Simulation summary

KAsSeS (Cc, No. 9)
functional: r2SCAN+rVV10
unit cell volume: 465.3 Å³
number of atoms in the cell: 16

ZrP2O6F2 (P-3m1)
functional: r2SCAN+rVV10
unit cell volume: 147.3 Å³
number of atoms in the cell: 11

Fe2Co3 (R-3m)
functional: PET-OMat-S (machine-learned potential)
remark: not the ground state
unit cell volume (hexagonal axes, Z = 3): 161.8 Å³

Pd2CuBaO4 (Ama2, No. 40)
functional: DFT-r2SCAN
unit cell volume (Z = 4): 417.7 Å³